First-principles data

Crystal & Space group & Method & Result \\
\hline
Bi$_{2}$W$_{2}$O$_{9}$ & No. 60 & r²SCAN & cell volume V 707.2 Å³; number of formula units Z 4; volume per atom 13.60 Å³ \\
SrCuBi & No. 63 & PET-OMat-S (machine-learned potential) & cell volume V (12 atoms) 339.0 Å³ \\
BaIn$_{4}$P$_{2}$ & No. 12 & PET-OMAD-S (machine-learned potential) & cell volume V (14 atoms) 360.8 Å³ \\
Cs$_{2}$GeI$_{4}$ & No. 139 & r2SCAN+rVV10 & cell volume V 644.3 Å³; number of atoms in the cell 14 \\
B2 MgSc & - & CHGNet 0.3.0 (machine-learned potential) & cell volume V 45.84 Å³; number of formula units Z 1 \\
LuMgGaO$_{4}$ & No. 160 & r²SCAN & cell volume V (hexagonal axes) 250.1 Å³; number of atoms in the cell 21; volume per atom 11.91 Å³ \\
MoMn & No. 65 & PET-OMat-S (machine-learned potential) & cell volume V (Z = 2) 54.27 Å³ \\
Fe2CoPtNi2 & P4mm & PET-OMat-S (machine-learned potential) & cell volume V (6 atoms) 72.40 Å³; volume per atom 12.07 Å³ \\
2H-WSe$_{2}$ & No. 194 & PBE+D3(BJ) & cell volume V (6 atoms) 119.2 Å³; volume per atom 19.87 Å³ \\
Au$_{2}$O$_{3}$I & No. 166 & SevenNet-l3i5 (machine-learned potential) & cell volume V (hexagonal axes) 664.4 Å³; number of atoms in the cell 36 \\
HfZr$_{2}$C$_{3}$ & No. 139 & LDA & cell volume V (Z = 2) 147.6 Å³; volume per atom 12.30 Å³ \\
Nb$_{3}$VCr$_{2}$Co$_{2}$ & No. 65 & r2SCAN+rVV10 & cell volume V 434.5 Å³; number of atoms in the cell 32 \\